| Crystal | Space group | Method | Result |
|---|---|---|---|
| CaScTe2 | R-3m, No. 166 | r2SCAN+rVV10 | distance to the convex hull 64 meV per atom; cohesive energy per atom 4.44 eV per atom; density of states at the Fermi energy 0.56 per eV per atom; bare electronic specific heat coefficient γ 5.32 mJ/(mol K²); density 5.04 g/cm³; formation energy per atom including spin-orbit coupling -1.571 eV per atom |
| In5S7 | C2/m, No. 12 | r²SCAN | distance to the convex hull 84 meV per atom; cohesive energy per atom 3.40 eV per atom; density of states at the Fermi energy 0.09 per eV per atom; bare electronic specific heat coefficient γ 2.6 mJ/(mol K²); density 4.83 g/cm³ |
| Co3Pt5 | Cmmm, No. 65 | r²SCAN | distance to the convex hull 16 meV per atom; cohesive energy per atom 5.46 eV per atom; density of states at the Fermi energy 0.62 per eV per atom; bare electronic specific heat coefficient γ 11.76 mJ/(mol K²); density 17.07 g/cm³; formation energy per atom including spin-orbit coupling -0.108 eV per atom |
| LaAu2GaSi | P4/nmm, No. 129 | r²SCAN | distance to the convex hull 0.0 meV per atom; cohesive energy per atom 4.41 eV per atom; density of states at the Fermi energy 0.35 per eV per atom; bare electronic specific heat coefficient γ 4.15 mJ/(mol K²); density 10.39 g/cm³; formation energy per atom including spin-orbit coupling -0.784 eV per atom |
| MgMnPd2 | P4/mmm, No. 123 | r²SCAN | distance to the convex hull 34 meV per atom; cohesive energy per atom 3.88 eV per atom; density of states at the Fermi energy 0.28 per eV per atom; bare electronic specific heat coefficient γ 2.64 mJ/(mol K²); density 7.92 g/cm³ |
| Ta2WB2 | P4/mbm | r²SCAN | distance to the convex hull 0.0 meV per atom; cohesive energy per atom 7.98 eV per atom; density of states at the Fermi energy 0.19 per eV per atom; bare electronic specific heat coefficient γ 2.20 mJ/(mol K²); density 15.49 g/cm³; formation energy per atom including spin-orbit coupling -0.737 eV per atom |
| Y3Cu2Al9 | Immm | r²SCAN | distance to the convex hull 26 meV per atom; cohesive energy per atom 4.20 eV per atom; density of states at the Fermi energy 0.26 per eV per atom; bare electronic specific heat coefficient γ 8.5 mJ/(mol K²); density 4.13 g/cm³ |
| La2Pd6Ge | R-3m, No. 166 | r²SCAN | distance to the convex hull 3 meV per atom; cohesive energy per atom 4.89 eV per atom; density of states at the Fermi energy 0.40 per eV per atom; bare electronic specific heat coefficient γ 8.46 mJ/(mol K²); density 9.58 g/cm³ |
| YScRh4 | F-43m, No. 216 | r²SCAN | distance to the convex hull 35 meV per atom; cohesive energy per atom 5.73 eV per atom; density of states at the Fermi energy 0.51 per eV per atom; bare electronic specific heat coefficient γ 7.20 mJ/(mol K²); density 8.94 g/cm³ |
| Ca2NiPdN | P4/mmm, No. 123 | r²SCAN | distance to the convex hull 42 meV per atom; cohesive energy per atom 4.22 eV per atom; density of states at the Fermi energy 0.36 per eV per atom; bare electronic specific heat coefficient γ 4.25 mJ/(mol K²); density 4.93 g/cm³ |
| BaMg5Pd2 | Immm, No. 71 | r²SCAN | distance to the convex hull 10 meV per atom; cohesive energy per atom 2.76 eV per atom; density of states at the Fermi energy 0.55 per eV per atom; bare electronic specific heat coefficient γ 10.40 mJ/(mol K²); density 4.10 g/cm³ |
| La6Ru2Ag | C2/m, No. 12 | r²SCAN | distance to the convex hull 13 meV per atom; cohesive energy per atom 4.62 eV per atom; density of states at the Fermi energy 0.72 per eV per atom; bare electronic specific heat coefficient γ 15.30 mJ/(mol K²); density 7.49 g/cm³ |
| Ca2CuZn5 | Cmcm, No. 63 | r²SCAN | distance to the convex hull 62 meV per atom; cohesive energy per atom 2.15 eV per atom; density of states at the Fermi energy 0.44 per eV per atom; bare electronic specific heat coefficient γ 8.32 mJ/(mol K²); density 5.12 g/cm³ |
| Ba8AgAu5 | I-4, No. 82 | r²SCAN | distance to the convex hull 11 meV per atom; cohesive energy per atom 3.20 eV per atom; density of states at the Fermi energy 0.96 per eV per atom; bare electronic specific heat coefficient γ 31.6 mJ/(mol K²); density 6.99 g/cm³; formation energy per atom including spin-orbit coupling -0.609 eV per atom |
| CsCrPuS3 | Cmcm | r2SCAN+rVV10 | distance to the convex hull 41 meV per atom; cohesive energy per atom 4.49 eV per atom; density of states at the Fermi energy 0.37 per eV per atom; bare electronic specific heat coefficient γ 5.28 mJ/(mol K²); density 5.27 g/cm³; formation energy per atom including spin-orbit coupling -1.570 eV per atom |
| BiHgN | C2/m, No. 12 | r2SCAN+rVV10 | distance to the convex hull 152 meV per atom; cohesive energy per atom 2.56 eV per atom; density of states at the Fermi energy 0.04 per eV per atom; bare electronic specific heat coefficient γ 0.24 mJ/(mol K²); density 7.56 g/cm³; formation energy per atom including spin-orbit coupling 0.128 eV per atom |